[r2SCAN meta-GGA] Y2Ru2B2C (#12): mean atoms-in-molecules (AIM) basin volume for Y = 14.8 Å^3, mean atoms-in-molecules (AIM) basin volume for Ru = 17.6 Å^3, mean atoms-in-molecules (AIM) basin volume for B = 13.6 Å^3, mean atoms-in-molecules (AIM) basin volume for C = 12.4 Å^3
[r2SCAN+rVV10] La4AsS2 (Cmcm): mean atoms-in-molecules (AIM) basin volume for La = 26.3 Å^3, mean atoms-in-molecules (AIM) basin volume for As = 36.0 Å^3, mean atoms-in-molecules (AIM) basin volume for S = 27.5 Å^3
[r2SCAN meta-GGA] Nb3Rh2Ir (P4/mmm): mean atoms-in-molecules (AIM) basin volume for Nb = 13.3 Å^3, mean atoms-in-molecules (AIM) basin volume for Rh = 17.7 Å^3, mean atoms-in-molecules (AIM) basin volume for Ir = 18.9 Å^3
[r2SCAN meta-GGA] SrMg5Ga2 (#71): mean atoms-in-molecules (AIM) basin volume for Sr = 22.5 Å^3, mean atoms-in-molecules (AIM) basin volume for Mg = 12.7 Å^3, mean atoms-in-molecules (AIM) basin volume for Ga = 53.2 Å^3
[r2SCAN+U] KNiPO4 (#33): mean atoms-in-molecules (AIM) basin volume for K = 19.8 Å^3, mean atoms-in-molecules (AIM) basin volume for Ni = 10.8 Å^3, mean atoms-in-molecules (AIM) basin volume for P = 2.9 Å^3, mean atoms-in-molecules (AIM) basin volume for O = 16.1 Å^3
[r2SCAN meta-GGA] Ni5Zn2GeB2 (#127): mean atoms-in-molecules (AIM) basin volume for Ni = 10.8 Å^3, mean atoms-in-molecules (AIM) basin volume for Zn = 10.8 Å^3, mean atoms-in-molecules (AIM) basin volume for Ge = 13.7 Å^3, mean atoms-in-molecules (AIM) basin volume for B = 7.5 Å^3
[r2SCAN meta-GGA] ScPtCuAu (#119): mean atoms-in-molecules (AIM) basin volume for Sc = 9.7 Å^3, mean atoms-in-molecules (AIM) basin volume for Pt = 20.6 Å^3, mean atoms-in-molecules (AIM) basin volume for Cu = 12.9 Å^3, mean atoms-in-molecules (AIM) basin volume for Au = 19.9 Å^3
[r2SCAN+rVV10] C20H22O6 (#5): mean atoms-in-molecules (AIM) basin volume for C = 9.2 Å^3, mean atoms-in-molecules (AIM) basin volume for H = 5.8 Å^3, mean atoms-in-molecules (AIM) basin volume for O = 14.4 Å^3
[r2SCAN meta-GGA] Hf3Zr3FeGa2 (#189): mean atoms-in-molecules (AIM) basin volume for Hf = 18.2 Å^3, mean atoms-in-molecules (AIM) basin volume for Zr = 17.5 Å^3, mean atoms-in-molecules (AIM) basin volume for Fe = 21.0 Å^3, mean atoms-in-molecules (AIM) basin volume for Ga = 24.3 Å^3
[r2SCAN meta-GGA] CuAsSe2 (#33): mean atoms-in-molecules (AIM) basin volume for Cu = 14.7 Å^3, mean atoms-in-molecules (AIM) basin volume for As = 23.6 Å^3, mean atoms-in-molecules (AIM) basin volume for Se = 28.3 Å^3
[r2SCAN meta-GGA] K2TcO4 (C2/m): mean atoms-in-molecules (AIM) basin volume for K = 19.6 Å^3, mean atoms-in-molecules (AIM) basin volume for Tc = 12.7 Å^3, mean atoms-in-molecules (AIM) basin volume for O = 18.4 Å^3
[r2SCAN meta-GGA] SrIr3Si2 (P6/mmm): mean atoms-in-molecules (AIM) basin volume for Sr = 16.6 Å^3, mean atoms-in-molecules (AIM) basin volume for Ir = 21.3 Å^3, mean atoms-in-molecules (AIM) basin volume for Si = 10.1 Å^3
[r2SCAN meta-GGA] Sr2RhPd3Ge4 (P-4m2): mean atoms-in-molecules (AIM) basin volume for Sr = 17.9 Å^3, mean atoms-in-molecules (AIM) basin volume for Rh = 20.8 Å^3, mean atoms-in-molecules (AIM) basin volume for Pd = 21.3 Å^3, mean atoms-in-molecules (AIM) basin volume for Ge = 18.6 Å^3
[r2SCAN+rVV10] Ca2In3PaTe6 (#12): mean atoms-in-molecules (AIM) basin volume for Ca = 15.0 Å^3, mean atoms-in-molecules (AIM) basin volume for In = 29.5 Å^3, mean atoms-in-molecules (AIM) basin volume for Pa = 22.5 Å^3, mean atoms-in-molecules (AIM) basin volume for Te = 44.1 Å^3
[r2SCAN meta-GGA] Mg3In3Sn (P63/m): mean atoms-in-molecules (AIM) basin volume for Mg = 11.3 Å^3, mean atoms-in-molecules (AIM) basin volume for In = 34.7 Å^3, mean atoms-in-molecules (AIM) basin volume for Sn = 31.6 Å^3
[r2SCAN meta-GGA] Y2Au3Ga6 (#189): mean atoms-in-molecules (AIM) basin volume for Y = 16.5 Å^3, mean atoms-in-molecules (AIM) basin volume for Au = 26.8 Å^3, mean atoms-in-molecules (AIM) basin volume for Ga = 17.1 Å^3
[r2SCAN meta-GGA] SrAu10Sn (#47): mean atoms-in-molecules (AIM) basin volume for Sr = 18.9 Å^3, mean atoms-in-molecules (AIM) basin volume for Au = 20.8 Å^3, mean atoms-in-molecules (AIM) basin volume for Sn = 25.0 Å^3
[r2SCAN meta-GGA] YPd12B4 (Im-3): mean atoms-in-molecules (AIM) basin volume for Y = 12.9 Å^3, mean atoms-in-molecules (AIM) basin volume for Pd = 16.9 Å^3, mean atoms-in-molecules (AIM) basin volume for B = 6.5 Å^3
[r2SCAN meta-GGA] Y3Sc3ReTe2 (#189): mean atoms-in-molecules (AIM) basin volume for Y = 18.8 Å^3, mean atoms-in-molecules (AIM) basin volume for Sc = 14.0 Å^3, mean atoms-in-molecules (AIM) basin volume for Re = 46.4 Å^3, mean atoms-in-molecules (AIM) basin volume for Te = 39.6 Å^3
[r2SCAN meta-GGA] ordered Cs0.5Rb0.5ReO4 (#166): mean atoms-in-molecules (AIM) basin volume for Cs = 37.3 Å^3, mean atoms-in-molecules (AIM) basin volume for Rb = 25.0 Å^3, mean atoms-in-molecules (AIM) basin volume for Re = 12.1 Å^3, mean atoms-in-molecules (AIM) basin volume for O = 19.4 Å^3
[r2SCAN+U] EuNpO4 (R-3m): mean atoms-in-molecules (AIM) basin volume for Eu = 14.6 Å^3, mean atoms-in-molecules (AIM) basin volume for Np = 14.4 Å^3, mean atoms-in-molecules (AIM) basin volume for O = 12.4 Å^3
[r2SCAN meta-GGA] Sc4ON (Imma): mean atoms-in-molecules (AIM) basin volume for Sc = 13.9 Å^3, mean atoms-in-molecules (AIM) basin volume for O = 12.8 Å^3, mean atoms-in-molecules (AIM) basin volume for N = 15.3 Å^3
[r2SCAN+rVV10] Th3Sb4 (#220): mean atoms-in-molecules (AIM) basin volume for Th = 24.3 Å^3, mean atoms-in-molecules (AIM) basin volume for Sb = 34.1 Å^3
[r2SCAN+rVV10] Na2LiGaBr4 (Imma): mean atoms-in-molecules (AIM) basin volume for Na = 9.6 Å^3, mean atoms-in-molecules (AIM) basin volume for Li = 4.4 Å^3, mean atoms-in-molecules (AIM) basin volume for Ga = 22.1 Å^3, mean atoms-in-molecules (AIM) basin volume for Br = 40.2 Å^3